Simulation summary

Within PBEsol+DMFT, Ru2Cu (I4/mmm) (on the lattice of Ru2Pt) is found to have an electronic heat capacity coefficient γ of 7.206 mJ/(mol K²).

Within DFT-r2SCAN, K2GdF5 (Pnma) is found to have a vibrational entropy (50 K) of 22.4 J/(mol K), a vibrational entropy (100 K) of 75.2 J/(mol K), a vibrational entropy (200 K) of 169.6 J/(mol K), a vibrational entropy (298 K) of 239.2 J/(mol K), a vibrational entropy (600 K) of 371.2 J/(mol K) and a vibrational entropy (1000 K) of 471.2 J/(mol K).

MgCu2-type YNi2 was studied in DFT-r2SCAN, where its isochoric heat capacity (50 K) equals 19.8 J/(mol K), its isochoric heat capacity (100 K) equals 48.6 J/(mol K), its isochoric heat capacity (200 K) equals 66.6 J/(mol K), its isochoric heat capacity (298 K) equals 70.8 J/(mol K), its isochoric heat capacity (600 K) equals 73.8 J/(mol K) and its isochoric heat capacity (1000 K) equals 74.4 J/(mol K).

Within PBEsol+DMFT, a (101)-oriented Ti5Ga3 surface (No. 140) (t_film = 4.4 Å) is found to have an electronic heat capacity coefficient γ of 43.576 mJ/(mol K²).

RuCo8 (No. 139) was studied in PBEsol+DMFT, where its electronic heat capacity coefficient γ equals 73.899 mJ/(mol K²).

Sr3Pd7Pt2 (No. 166) was studied in DFT-r2SCAN, where its energy above hull equals 69 meV/atom, its cohesive energy equals 4.33 eV/atom, its states at Fermi level equals 0.92 per eV per atom, its unenhanced Sommerfeld coefficient equals 26.2 mJ/(mol K²), its density equals 9.97 g/cm³ and its formation energy with spin-orbit coupling equals -0.535 eV/atom.

Ag2CuAuO4 (Immm) was studied in r2SCAN+rVV10, where its energy above hull equals 118 meV/atom, its cohesive energy equals 3.49 eV/atom, its states at Fermi level equals 0.07 per eV per atom, its unenhanced Sommerfeld coefficient equals 1.44 mJ/(mol K²), its density equals 8.04 g/cm³ and its formation energy with spin-orbit coupling equals -0.289 eV/atom.

Within PBEsol+DMFT, Ti2Ni2GeSi (No. 99) is found to have an electronic heat capacity coefficient γ of 10.242 mJ/(mol K²).

TaAu2Zn (No. 123) was studied in DFT-r2SCAN, where its energy above hull equals 58 meV/atom, its cohesive energy equals 4.20 eV/atom, its states at Fermi level equals 0.62 per eV per atom, its unenhanced Sommerfeld coefficient equals 5.88 mJ/(mol K²), its density equals 16.13 g/cm³ and its formation energy with spin-orbit coupling equals -0.156 eV/atom.

Hf2Ti2CrN4 (No. 8) was studied in PBEsol+DMFT, where its electronic heat capacity coefficient γ equals 18.432 mJ/(mol K²).

Within DFT-r2SCAN, Sr2Ir3AgGe4 (No. 115) is found to have an energy above hull of 113 meV/atom, a cohesive energy of 4.86 eV/atom, a states at Fermi level of 0.57 per eV per atom, an unenhanced Sommerfeld coefficient of 13.5 mJ/(mol K²), a density of 9.83 g/cm³ and a formation energy with spin-orbit coupling of -0.515 eV/atom.

Within r2SCAN, harmonic, CuZnS2 (No. 160) is found to have a ratio of the lowest phonon gap's upper edge to its lower (1 if there is no gap) by r2SCAN of 1.4, a zero-point energy by r2SCAN of 38.8 meV per atom and a vibrational entropy at 298 K by r2SCAN of 119.6 J/(mol K).

CrIr5 (No. 189) was studied in PBEsol+DMFT, where its electronic heat capacity coefficient γ equals 10.674 mJ/(mol K²).

BaY2O4 (No. 227) was studied in DFT-r2SCAN, where its isochoric heat capacity (50 K) equals 27.3 J/(mol K), its isochoric heat capacity (100 K) equals 68.6 J/(mol K), its isochoric heat capacity (200 K) equals 123.9 J/(mol K), its isochoric heat capacity (298 K) equals 147.0 J/(mol K), its isochoric heat capacity (600 K) equals 166.6 J/(mol K) and its isochoric heat capacity (1000 K) equals 171.5 J/(mol K).

Within PBEsol+DMFT at 600 K with a fixed double counting, ScTaC2 (No. 141) is found to have a magnetic ions' share of the states at the poorer edge of the gap by DMFT, taken as 0 if there is no gap or a wide band sets it of 0.00 % and an electronic heat capacity coefficient by DMFT of 1.424 mJ/(mol K²).

Ba4GaAs4 (P42/nmc) was studied in r2SCAN+rVV10, where its energy above hull equals 62 meV/atom, its cohesive energy equals 3.88 eV/atom, its states at Fermi level equals 0.75 per eV per atom, its unenhanced Sommerfeld coefficient equals 15.93 mJ/(mol K²) and its density equals 5.08 g/cm³.